DFT results

Ba4RhRe2O12 [R3m]
functional: r²SCAN
mean Bader basin volume (Ba): 22.1 Å³
mean Bader basin volume (Rh): 11.4 Å³
mean Bader basin volume (Re): 9.0 Å³
mean Bader basin volume (O): 12.9 Å³

Y2Ta3Si4 [P21/c]
functional: r²SCAN
mean Bader basin volume (Y): 14.6 Å³
mean Bader basin volume (Ta): 16.7 Å³
mean Bader basin volume (Si): 20.2 Å³

C12H5CrF10O2P [P-1]
functional: r²SCAN+rVV10
mean Bader basin volume (Cr): 9.1 Å³
mean Bader basin volume (H): 5.7 Å³
mean Bader basin volume (C): 8.0 Å³
mean Bader basin volume (P): 11.5 Å³
mean Bader basin volume (O): 19.6 Å³
mean Bader basin volume (F): 14.3 Å³

Na2PaU2S6 [C2/m]
functional: r²SCAN+rVV10
mean Bader basin volume (Na): 9.4 Å³
mean Bader basin volume (Pa): 20.4 Å³
mean Bader basin volume (U): 21.0 Å³
mean Bader basin volume (S): 32.6 Å³

Sr5Zn2Bi [I4/mcm]
functional: r²SCAN
mean Bader basin volume (Sr): 26.2 Å³
mean Bader basin volume (Zn): 45.1 Å³
mean Bader basin volume (Bi): 66.6 Å³

C26H32N4NiO4P2S4 [P-1]
functional: r²SCAN+rVV10
mean Bader basin volume (S): 30.4 Å³

Dy3Ag4Sn4 [Immm]
functional: r²SCAN
mean Bader basin volume (Dy): 18.9 Å³
mean Bader basin volume (Ag): 21.4 Å³
mean Bader basin volume (Sn): 27.8 Å³

RhIrAl2 [P4/mmm]
functional: r²SCAN
mean Bader basin volume (Rh): 20.4 Å³
mean Bader basin volume (Ir): 23.9 Å³
mean Bader basin volume (Al): 4.5 Å³

BiInGa2S6 [C2/c]
functional: r²SCAN
mean Bader basin volume (Bi): 21.8 Å³
mean Bader basin volume (In): 15.6 Å³
mean Bader basin volume (Ga): 12.9 Å³
mean Bader basin volume (S): 28.3 Å³

zinc-blende CuCl [F-43m]
functional: r²SCAN
mean Bader basin volume (Cu): 14.4 Å³
mean Bader basin volume (Cl): 24.0 Å³

LaPt3Ge [P4mm]
functional: r²SCAN
mean Bader basin volume (La): 20.0 Å³
mean Bader basin volume (Pt): 21.0 Å³
mean Bader basin volume (Ge): 13.9 Å³

MgPtIn4 [Cmcm]
functional: r²SCAN
mean Bader basin volume (Mg): 8.3 Å³
mean Bader basin volume (Pt): 28.8 Å³
mean Bader basin volume (In): 24.8 Å³